crystal & space group & system & method & remark & result & expt. \\
\hline
cadmium oxide CdO & P6$_{3}$/mmc & - & DFT-r2SCAN & - & modulus of rigidity (G) 25.1 GPa; Young's modulus (Y) 70.5 GPa; Poisson's ratio 0.40; ρ$_{calc}$ 6.96 g cm⁻³; bulk modulus 120 GPa; universal anisotropic index 2.2 & CdO (Fm-3m): bulk modulus 140 GPa; CdO (monteponite, Fm-3m): density 8.238 g/cm³ (calculated from X-ray cell) \\
cesium niobium sulfide CsNbS$_{3}$ & P2$_{1}$/m & - & r2SCAN+rVV10 & - & splitting of the top two valence bands 0.15 eV & - \\
Bi$_{2}$F$_{2}$O$_{9}$Rb$_{2}$Se$_{3}$ & Cm & fluorine vacancy (VF) & r2SCAN with HSE06 band edges & further charges may be stable & ZPL (h⁺ capture at q = -1) 2.75 eV; relaxation energy E$_{rel}$ (hole capture, initial charge -1) 1.24 eV; avg. phonon energy (h⁺ capture at q = -1) 33 meV; lower limit on the Huang–Rhys factor for hole capture by a center of charge -1 37.5; classical hole capture barrier from the configuration coordinate diagram (initial charge -1) 0.46 eV; free-to-bound emission peak (radiative hole capture, initial q = -1) 1.51 eV & - \\
potassium actinium plutonium sulfide K$_{2}$AcPuS$_{4}$ & P2/m & - & r2SCAN+rVV10 shifted to the HSE06 gap & - & calculated optical absorption onset relative to E$_{g}$ 0.44 eV; threshold energy for direct absorption of 10 per micrometer 3.86 eV; direct absorption coefficient at 589 nm 0.00 per μm; maximum theoretical PV efficiency for a 0.5-micrometer-thick absorber (direct absorption only) 6.3 % & - \\
Ge$_{3}$S$_{12}$Sm$_{4}$ & R3c & - & DFT-r2SCAN & - & K/G 4.28; longitudinal wave speed c$_{L}$ 3.99 km s⁻¹; transverse acoustic velocity 1.69 km s⁻¹; average speed of sound 1.91 km s⁻¹; Debye temperature (Θ$_{D}$) 201 K; minimum lattice contribution to the thermal conductivity 0.52 W/(m·K) & - \\
orthorhombic BaF$_{2}$ & - & T/K = 300 & DFT-r2SCAN & - & phonon frequency below which 50% of the heat is carried for a grain size of 100 nm 54 cm-1; phonon frequency below which 90% of the heat is carried for a grain size of 100 nm 175 cm-1 & - \\
CaZrPb2O6 & F-43m & - & DFT-HSE06 & - & calculated electronic band gap 4.18 eV & - \\
film of orthorhombic YAlO$_{3}$(100) on face-centered cubic Au(110) & - & - & r2SCAN+rVV10 & this method missed its lab check & zero-frequency relative permittivity of the film's bulk crystal in the out-of-plane direction 16.0; bulk-crystal electronic permittivity of the film material in the film's out-of-plane direction 3.89 & - \\
bismuth zinc titanium oxide Bi$_{2}$ZnTiO$_{6}$ & P4mm & - & r2SCAN+rVV10 & - & calculated direct gap E$_{g}$,dir with spin-orbit coupling included 1.78 eV & - \\
F$_{6}$GaSiTl & P3m1 & - & DFT-r2SCAN & - & cell volume per atom 15.4 A^3/atom & - \\
CaO2 & Pa-3 & - & TM & - & calculated min. direct gap 3.552 eV & - \\
AsPPt & P2$_{1}$3 & - & DFT-r2SCAN & - & calculated electronic band gap 0.81 eV & - \\
thallium chromium bromide TlCrBr$_{4}$ & C2/c & - & r2SCAN+U+rVV10 & - & electric field gradient V$_{zz}$ at Tl -9.52 ×10²¹ V/m²; asymmetry parameter of the electric field gradient at Tl 0.12; electric field gradient V$_{zz}$ at Cr 1.11 ×10²¹ V/m²; asymmetry parameter of the electric field gradient at Cr 0.25; magnitude of e²qQ/h at the Cr site 4.03 MHz; highest ν$_{NQR}$(Cr) 2.04 MHz & - \\
aluminum tungsten oxide Al$_{2}$WO$_{6}$ & P$\bar{3}$1m & - & DFT-r2SCAN & - & band-gap shift per unit pressure 10.0 meV/GPa; calculated dE_g/d ln V -2.71 eV; calculated a$_{V}$ (lowest direct gap) -3.27 eV; bulk modulus 270 GPa & - \\
Sr2SbH & P4/mmm & - & r2SCAN+rVV10 & - & enthalpy of formation -0.99 eV atom⁻¹ & - \\
intermetallic Fe$_{8}$NiGa$_{3}$ & P$\bar{1}$ & middle pair & DFT-PBEsol & - & mean density of states in a window of roughly ±0.4 eV centred on E$_{F}$ 0.809 states/eV per atom; degree of spin polarisation around E$_{F}$ -19.95 %; total spin magnetic moment of the cell 35.47 Bohr magnetons; largest local magnetic moment (spin contribution) 2.288 Bohr magnetons & - \\